| Crystal | Space group | Theory | Result |
|---|---|---|---|
| intermetallic Hf2Zr7 | P-62m, #189 | r²SCAN | ωp 2.84 eV; square root of the mean-square Fermi velocity 2.56 ×10⁵ m/s; interconnect figure of merit ρλ 17.4 ×10⁻¹⁶ Ω m²; min. plasma freq. 2.58 eV; ωp,max 2.96 eV; best-axis ρλ 15.8 ×10⁻¹⁶ Ω m² |
| intermetallic Ca2Mg6In3 | P-62m, #189 | r²SCAN | ωp 3.90 eV; square root of the mean-square Fermi velocity 5.79 ×10⁵ m/s; interconnect figure of merit ρλ 19.8 ×10⁻¹⁶ Ω m²; min. plasma freq. 3.26 eV; ωp,max 4.93 eV; best-axis ρλ 12.3 ×10⁻¹⁶ Ω m² |
| CsCl-type BeCo | - | r²SCAN | ωp 7.27 eV; square root of the mean-square Fermi velocity 4.53 ×10⁵ m/s; interconnect figure of merit ρλ 4.78 ×10⁻¹⁶ Ω m²; spin polarisation of the current -18 % |
| intermetallic Sr6IrCu | C2/m, #12 | r2SCAN+rVV10 | ωp 2.51 eV; square root of the mean-square Fermi velocity 3.95 ×10⁵ m/s; interconnect figure of merit ρλ 32.2 ×10⁻¹⁶ Ω m²; min. plasma freq. 2.34 eV; ωp,max 2.70 eV; best-axis ρλ 26.5 ×10⁻¹⁶ Ω m² |
| intermetallic Ca8In2Ga | C2/m, #12 | r²SCAN | ωp 1.67 eV; square root of the mean-square Fermi velocity 3.62 ×10⁵ m/s; interconnect figure of merit ρλ 67.6 ×10⁻¹⁶ Ω m²; min. plasma freq. 1.11 eV; ωp,max 2.17 eV; best-axis ρλ 41.2 ×10⁻¹⁶ Ω m² |
| intermetallic ZrNi4Al8 | I4/mmm, #139 | r²SCAN | ωp 3.92 eV; square root of the mean-square Fermi velocity 4.23 ×10⁵ m/s; interconnect figure of merit ρλ 15.0 ×10⁻¹⁶ Ω m²; min. plasma freq. 3.83 eV; ωp,max 4.10 eV; best-axis ρλ 13.1 ×10⁻¹⁶ Ω m² |
| intermetallic Pa2Os2In | P4/mbm, #127 | r²SCAN | ωp 3.24 eV; square root of the mean-square Fermi velocity 3.20 ×10⁵ m/s; interconnect figure of merit ρλ 16.4 ×10⁻¹⁶ Ω m²; min. plasma freq. 2.96 eV; ωp,max 3.74 eV; best-axis ρλ 13.7 ×10⁻¹⁶ Ω m² |
| intermetallic Ag4Au2Sn | C2/m, #12 | r²SCAN | ωp 5.90 eV; square root of the mean-square Fermi velocity 10.5 ×10⁵ m/s; interconnect figure of merit ρλ 16.0 ×10⁻¹⁶ Ω m²; min. plasma freq. 4.97 eV; ωp,max 6.62 eV; best-axis ρλ 12.9 ×10⁻¹⁶ Ω m² |
| intermetallic Cr2CoIr | Pmm2, #25 | r²SCAN | ωp 3.35 eV; square root of the mean-square Fermi velocity 2.89 ×10⁵ m/s; interconnect figure of merit ρλ 14.3 ×10⁻¹⁶ Ω m²; min. plasma freq. 3.31 eV; ωp,max 3.40 eV; best-axis ρλ 12.9 ×10⁻¹⁶ Ω m² |
| intermetallic BaNi3Ag2 | P6/mmm, #191 | r²SCAN | ωp 3.26 eV; square root of the mean-square Fermi velocity 2.89 ×10⁵ m/s; interconnect figure of merit ρλ 17.8 ×10⁻¹⁶ Ω m²; min. plasma freq. 2.91 eV; ωp,max 3.86 eV; best-axis ρλ 13.6 ×10⁻¹⁶ Ω m² |
| MgAg2Zn | P4/mmm | r²SCAN | ωp 8.72 eV; square root of the mean-square Fermi velocity 13.8 ×10⁵ m/s; interconnect figure of merit ρλ 9.14 ×10⁻¹⁶ Ω m²; min. plasma freq. 8.71 eV; ωp,max 8.73 eV; best-axis ρλ 9.04 ×10⁻¹⁶ Ω m² |
| strontium copper silicide SrCuSi | P-6m2, #187 | r²SCAN | ωp 4.90 eV; square root of the mean-square Fermi velocity 6.42 ×10⁵ m/s; interconnect figure of merit ρλ 14.7 ×10⁻¹⁶ Ω m²; min. plasma freq. 1.69 eV; ωp,max 5.89 eV; best-axis ρλ 10.7 ×10⁻¹⁶ Ω m² |